At the r2SCAN level, AuTe2Cl (Cm) shows a lattice constant a of 12.55 Å, a cell length b of 4.002 Å, a c-axis length of 4.804 Å, a calculated density of 6.975 g/cm3, a mean NN distance of 2.706 Å and a conventional unit cell angle β of 105.7 °. According to PBEsol, orthorhombic SrHN (Cmcm, orthorhombic) has a lattice constant a of 5.150 Å, a cell length b of 6.290 Å, a c-axis length of 5.420 Å, a calculated density of 3.882 g/cm3 and a mean NN distance of 1.505 Å. At the r2SCAN level, orthorhombic Pb2FeTaO6 (lead ferrotantalate) (Pmm2, orthorhombic) (-1% strain applied along the [001] axis) (remark: not the ground state) shows a lattice constant a of 3.970 Å, a cell length b of 8.064 Å, a c-axis length of 4.092 Å, a calculated density of 9.471 g/cm3, a mean NN distance of 2.028 Å and a shortest Pb–neighbor distance in the first coordination shell of 2.403 Å. At the HSE06 level, ScIn4GaN6 (C2/m) shows a lattice constant a of 16.69 Å, a cell length b of 3.215 Å, a c-axis length of 5.583 Å, a calculated density of 7.726 g/cm3, a mean NN distance of 2.241 Å and a conventional unit cell angle β of 109.2 °. According to r2SCAN, rhombohedral Sn4SSeTe2 (R-3m, rhombohedral) has a lattice constant a of 4.349 Å, a c-axis length of 42.35 Å, a calculated density of 6.040 g/cm3, a mean NN distance of 3.028 Å, a shortest S–neighbor distance in the first coordination shell of 2.947 Å and a maximum first-shell bond length around sulfur of 2.947 Å. At the r2SCANh level, monoclinic dibarium titanate shows a lattice constant a of 6.139 Å, a cell length b of 7.669 Å, a c-axis length of 11.856 Å and an angle between the a and c axes of 117.44 °. According to r2SCAN, orthorhombic Ba6Sr2MgCa3 (Imm2, orthorhombic) has a lattice constant a of 6.640 Å, a cell length b of 20.05 Å, a c-axis length of 9.492 Å, a calculated density of 3.005 g/cm3, a mean NN distance of 3.955 Å and a shortest Mg–neighbor distance in the first coordination shell of 3.824 Å. At the r2SCAN level, tetragonal AgZn2InO4 (I-42m, tetragonal) (-3% strain applied along the [110] axis) shows a lattice constant a of 4.681 Å, a c-axis length of 9.961 Å, a calculated density of 6.355 g/cm3, a mean NN distance of 2.025 Å, a shortest In–neighbor distance in the first coordination shell of 2.066 Å and a maximum first-shell bond length around indium of 2.070 Å. According to HSE06+D3, triclinic C6H16Al2Cl4N2 (P-1, triclinic) (+1% strain applied along the [010] axis) has a lattice constant a of 6.758 Å, a cell length b of 7.400 Å, a c-axis length of 8.089 Å, a calculated density of 1.498 g/cm3, a mean NN distance of 1.310 Å and a shortest Cl–neighbor distance in the first coordination shell of 2.113 Å. At the PBEsol level, InAu2AsTe4 (P1) (remark: doubtful) shows a lattice constant a of 5.242 Å, a cell length b of 7.112 Å, a c-axis length of 7.223 Å and a mean first-shell distance ⟨R⟩ for the Te site of 2.753 Å. According to r2SCAN, tetragonal Mg2Hg2ZnTe5 (I-4m2, tetragonal) (+1% equibiaxial strain in (001)) has a lattice constant a of 4.602 Å, a c-axis length of 31.76 Å, a calculated density of 5.695 g/cm3, a mean NN distance of 2.779 Å, a shortest Te–neighbor distance in the first coordination shell of 2.707 Å and a maximum first-shell bond length around tellurium of 2.849 Å. According to r2SCAN, SrNiTeO6 (P312) (+1.2% biaxial strain in the (0001) plane) has a lattice constant a of 5.072 Å, a c-axis length of 5.398 Å, a calculated density of 5.107 g/cm3, a mean NN distance of 1.961 Å, a shortest Sr–neighbor distance in the first coordination shell of 2.526 Å and a maximum first-shell bond length around strontium of 2.526 Å.